Sc6Ge2Se3S (C2/m, no. 12)
functional: r²SCAN
single-crystal elastic constant C46: -8.2 GPa

In0.4O0.6 glass, niobium-for-indium substitution, average over sites
functional: r²SCAN
remark: the same calculation in HSE06 failed its lab check; a learned potential made the glass; only 1 of 6 sites gave a value
(2+/0) defect level above the top of the valence band: 1.81 eV

C12H12FeO6 (P21/c, no. 14)
functional: r2SCAN+rVV10
conduction-band density-of-states effective mass: 3.9 mₑ
effective density of states at the conduction band edge at 300 K: 1.9e+20 cm^-3
energy offset of the next same-spin conduction band: 0.00 eV
energy distance to the bottom of the conduction band of opposite spin: 0.12 eV
hole mass: 1.3 mₑ
valence-band density-of-states effective mass: 5.0 mₑ

Nb2MoO8 (P1, no. 1), +0.8% biaxial strain parallel to (001)
functional: r²SCAN
atomic volume: 14.2 Å^3/atom

Fm-3m CaS(100) on I41/amd In2S3(001)
functional: r2SCAN+rVV10
work per unit area to separate the interface into two free surfaces: 0.87 J/m²
d_min (film–substrate): 2.68 Å
interface dipole: -1.28 eV

ZrTi2Sb (Cmcm, no. 63)
functional: r²SCAN
remark: The state that began with all its spins parallel has moments of quite other sizes, and lies 28 meV per spin above this order in r2SCAN, which is far less than in the model. So its spins don't follow the model, and none of these values can be relied on
critical temperature for antiferromagnetic order: 179 K
mean-field transition temperature TMF: 447 K
Curie–Weiss temperature: -259 K

Mg2ScSn (P4/mmm, no. 123), -1.2% biaxial strain parallel to (001)
functional: CHGNet 0.3.0 (machine-learned potential)
strain energy: 0.691 meV per atom
average in-plane normal stress (+ tensile, − compressive): -0.402 GPa

ordered Sn0.5Ge0.5Te, atomically thin sheet
functional: rev-vdW-DF2
remark: doubtful
E_vac − E_CBM: 4.60 eV